{"formula": "Dy3AgGeS7", "sg": "P63, no. 173", "case": "iron on the dysprosium site", "xc": "r²SCAN with HSE06 band edges", "zero phonon line (electron capture at charge 0) [eV]": 1.95, "relaxation energy (electron capture at charge 0) [eV]": 0.37, "mean phonon energy (electron capture at charge 0) [meV]": 26, "lower bound on the Huang Rhys factor (electron capture at charge 0)": 14.2, "classical barrier to nonradiative capture (electron capture at charge 0) [eV]": 1.69, "emission peak if radiative (electron capture at charge 0) [eV]": 1.58}
{"formula": "monoclinic GaSe", "sg": "#12", "case": "F_Se, Wyckoff site 4i, x = 0.34, y = 0, z = 0.94", "xc": "r²SCAN+rVV10 with HSE06 band edges", "remark": "further charges may be stable", "zero phonon line (hole capture at charge -1) [eV]": 1.09, "relaxation energy (hole capture at charge -1) [eV]": 0.69}
{"formula": "trigonal BaCa2MgSi2O8", "sg": "#147", "case": "V_O, 6g site at (0.12, 0.35, 0.68)", "xc": "r²SCAN with HSE06 band edges", "remark": "further charges may be stable", "zero phonon line (hole capture at charge +1) [eV]": 3.67, "relaxation energy (hole capture at charge +1) [eV]": 2.82, "mean phonon energy (hole capture at charge +1) [meV]": 42, "lower bound on the Huang Rhys factor (hole capture at charge +1)": 67.1, "classical barrier to nonradiative capture (hole capture at charge +1) [eV]": 0.06}
{"formula": "tetragonal CuMg2GaS4", "sg": "#121", "case": "Li_Mg", "xc": "r²SCAN with HSE06 band edges", "remark": "further charges may be stable", "zero phonon line (electron capture at charge 0) [eV]": 2.23, "relaxation energy (electron capture at charge 0) [eV]": 0.22, "mean phonon energy (electron capture at charge 0) [meV]": 36, "lower bound on the Huang Rhys factor (electron capture at charge 0)": 6.0, "classical barrier to nonradiative capture (electron capture at charge 0) [eV]": 4.65, "emission peak if radiative (electron capture at charge 0) [eV]": 2.01}
{"formula": "orthorhombic AuAlTe2", "sg": "#72", "case": "H_i", "xc": "r²SCAN+rVV10 with HSE06 band edges", "zero phonon line (hole capture at charge 0) [eV]": 1.01, "relaxation energy (hole capture at charge 0) [eV]": 0.10, "emission peak if radiative (hole capture at charge 0) [eV]": 0.91, "emission width at 300 K (hole capture at charge 0) [eV]": 0.18}
{"formula": "wurtzite ZnO", "sg": "#186", "case": "N_i", "xc": "r²SCAN with HSE06 band edges", "remark": "further charges may be stable", "zero phonon line (hole capture at charge 0) [eV]": 1.96, "relaxation energy (hole capture at charge 0) [eV]": 0.86, "mean phonon energy (hole capture at charge 0) [meV]": 80, "lower bound on the Huang Rhys factor (hole capture at charge 0)": 10.7, "classical barrier to nonradiative capture (hole capture at charge 0) [eV]": 0.36, "emission peak if radiative (hole capture at charge 0) [eV]": 1.11}
{"formula": "R-Nb2O5", "sg": "#12", "case": "W_Nb", "xc": "HSE06 hybrid DFT", "remark": "further charges may be stable", "zero phonon line (hole capture at charge 0) [eV]": 3.31, "relaxation energy (hole capture at charge 0) [eV]": 0.91, "mean phonon energy (hole capture at charge 0) [meV]": 95, "lower bound on the Huang Rhys factor (hole capture at charge 0)": 9.6, "classical barrier to nonradiative capture (hole capture at charge 0) [eV]": 1.57, "emission peak if radiative (hole capture at charge 0) [eV]": 2.40}
{"formula": "zinc-blende GaAs", "case": "Ru_i", "xc": "DD-RSH-CAM", "zero phonon line (electron capture at charge +2) [eV]": 1.27, "relaxation energy (electron capture at charge +2) [eV]": 0.19, "mean phonon energy (electron capture at charge +2) [meV]": 21, "lower bound on the Huang Rhys factor (electron capture at charge +2)": 9.3, "classical barrier to nonradiative capture (electron capture at charge +2) [eV]": 1.50, "emission peak if radiative (electron capture at charge +2) [eV]": 1.08}